Simulation summary

HSE06 predicts that Ge [R-3c] has a computed band gap of 0.00 eV.

HSE06 predicts that Tl2Rh2PuO6 [C2/m] has a computed band gap of 1.44 eV.

r2SCAN gives FeCoAl3 [I4mm] a computed band gap of 0.00 eV.

Experimentally, ZrNi5 (F-43m) has a band gap of 0 eV (AuBe5 type, a metal, no gap). PBEsol+SOC predicts that AuBe5-type ZrNi5 has a computed band gap of 0.00 eV.

HSE06 predicts that Ag2Zr3OF12 [R-3m] has a computed band gap of 5.13 eV.

r2SCAN predicts that NaEuVO4 [Cmcm] has a computed band gap of 0.00 eV.

PBEsol predicts that GaAl3P3Sb [Cm] (4 GPa) has a computed band gap of 0.35 eV.

r2SCAN predicts that Cd2Ge2AsP3 [C2] has a computed band gap of 0.95 eV.

r2SCAN predicts that Y2AlInO6 [Cm] has a computed band gap of 3.30 eV.

rVV10 predicts that Mg2ScAs2 [P-3m1] ((10-10) plane strained biaxially by -3%) has a computed band gap of 0.00 eV.

HSE06+D3(BJ) gives VSn2S2Te2Se2 [C2/m] a computed band gap of 0.00 eV.

HSE06 gives Sr3PdGa10O20 [C2/m] a computed band gap of 3.83 eV.

HSE06 predicts that BaCrF7 [P21/c] has a computed band gap of 0.15 eV.

r2SCAN predicts that Sr2CuPuS5 [Cmc21] has a computed band gap of 0.09 eV.

Experimentally, unstrained CrSi2 (C40 hexagonal, P6222) has a band gap of 0.35 eV (indirect). DD-r2SCANH predicts that C40 CrSi2 [P6222] ([11-20] axis strained uniaxially by +3%) has a computed band gap of 0.76 eV.

Experiment gives CrB (orthorhombic, Bf type, Cmcm) a band gap of 0 eV (metallic, no gap). PBEsol predicts that tetragonal CrB [I41/amd] has a computed band gap of 0.00 eV.

HSE06 predicts that Nb4W5 [I4/mmm] (+3.6% uniaxial strain along [110]) has a computed band gap of 0.00 eV.

HSE06 predicts that BaZnOTe [P3m1] has a computed band gap of 2.90 eV.

HSE06 gives monoclinic ScOF a computed band gap of 6.40 eV.

HSE06 gives CoP3O9 [P-1] a computed band gap of 2.71 eV.

r2SCAN gives Na2ScNpS4 [P2/m] a computed band gap of 0.21 eV.

r2SCAN predicts that NaSnVO5 [C2/c] has a computed band gap of 2.63 eV.

r2SCAN predicts that Ti3Rh2In3 [P-62m] has a computed band gap of 0.00 eV.

HSE06 predicts that CaMn3O(PO4)3 [P21/m] has a computed band gap of 2.26 eV.

HSE06 gives CuSbO3F [P-1] a computed band gap of 2.74 eV.

r2SCAN predicts that Cd2SnO4 [C2/m] has a computed band gap of 0.99 eV.

HSE06 gives Cs2BaNpSe4 [P2/m] a computed band gap of 1.75 eV.

HSE06 gives Fe4Al3GaGe4 [I4mm] a computed band gap of 0.00 eV.

r2SCAN+rVV10 gives C6H10FNO4 [P-1] a computed band gap of 5.01 eV.

HSE06 predicts that Na2CeCuCl8 [P-1] has a computed band gap of 2.39 eV.

r2SCAN gives Nb2Rh2B3 [P-3] a computed band gap of 0.00 eV.

r2SCAN predicts that MgCuAg2 [I4/mmm] has a computed band gap of 0.00 eV.